{"compound": "SrMgRu2O8", "space_group": "P-3m1", "method": "r²SCAN", "energy above the convex hull [meV/atom]": 129, "E_coh per atom [eV atom⁻¹]": 4.85, "calculated density [g/cm^3]": 3.87}
{"compound": "Nb2Ni3Ru3", "space_group": "Pmmm", "method": "r²SCAN", "modulus of rigidity [GPa]": 122, "E-modulus [GPa]": 316, "Poisson's ratio": 0.29, "calculated density [g/cm^3]": 10.4, "bulk modulus [GPa]": 254, "universal anisotropy index A^U": 0.61}
{"compound": "AgScS2", "space_group": "P-3m1, No. 164", "system": "Ag_Sc center", "method": "r²SCAN with HSE06 band edges", "remark": "further charges may be stable", "zero-phonon energy for electron capture at a centre of charge -1 [eV]": 1.14, "relaxation energy for electron capture in charge state -1 [eV]": 0.26, "mean phonon energy E_ph for capture of an electron by the -1 charge state [meV]": 29, "classical electron capture barrier for charge state -1 [eV]": 0.77, "PL band maximum ħω_max for radiative capture of a CBM electron in charge state -1 [eV]": 0.89, "full width at half maximum of the emission band at 300 K for electron capture at charge -1 [eV]": 0.28}
{"compound": "CaScRh2", "space_group": "P4/mmm, No. 123", "method": "r²SCAN", "hyperbolic spectral bandwidth Δ(ħω) [eV]": 0.00, "mean imaginary part of the interband dielectric function from 800 to 2500 nm": 28}
{"compound": "TlBiS2(0001) [R-3m] on BiF3(101) [Pnma]", "method": "r²SCAN+rVV10", "ideal work of separation [J/m²]": 0.339, "closest atomic contact across the interface [Å]": 2.81, "interface dipole [eV]": -0.785}
{"compound": "Ba2SnS4", "space_group": "Pna2_1, No. 33", "method": "r²SCAN+SOC", "magnitude of the valence-band spin splitting [meV]": 0.00, "α (VB spin splitting) [eV Å]": 0.07, "SOC-induced conduction-band spin splitting [meV]": 0.00}
{"compound": "amorphous O0.625Al0.25Si0.125", "system": "Cu_Al center, avg. over sites", "method": "HSE", "remark": "this method missed its lab check; a learned potential made the glass; HSE06 spreads holes too much in silica; only 3 of 6 sites gave a value", "vertical level position in the gap measured from E_V, charge change -1 to 0 [eV]": 0.41, "vertical trap depth below the conduction band edge for q = -1 → 0 [eV]": 5.32}
{"compound": "Ti2Ir2SnS", "space_group": "I-42d, No. 122", "method": "HSE", "computed direct band gap [eV]": 1.03}
{"compound": "Sr3ZnIn", "space_group": "Cmcm, No. 63", "method": "r²SCAN", "product of resistivity and electron mean free path along the least favourable axis [×10⁻¹⁶ Ω m²]": 36.6}
{"compound": "Pd2Pt3Cu2", "space_group": "C2/m, No. 12", "method": "r²SCAN", "nearest-neighbour Pd–Cu distance [Å]": 2.64, "nearest-neighbour Pt–Cu distance [Å]": 2.67}
{"compound": "CoAuS2", "space_group": "P6_3/mmc, No. 194", "system": "at a temperature of 600 K", "method": "r²SCAN", "lattice component of thermal conductivity (κ_l) [W/(m K)]": 16, "lattice thermal conductivity κ_pure of isotopically pure material [W/(m K)]": 16, "phonon thermal conductivity κ_ph in grains of size 100 nm [W/(m K)]": 9.6, "lattice contribution to the thermal diffusivity [mm²/s]": 6.6, "heat capacity at constant volume (C_v) [MJ/(m³ K)]": 2.37, "heat-capacity-weighted anharmonic phonon linewidth as a percentage of frequency": 5.5}
{"compound": "CsAlTe2", "space_group": "C2/c, No. 15", "method": "r²SCAN+rVV10", "ΔE(VB1–VB2) [eV]": 0.30}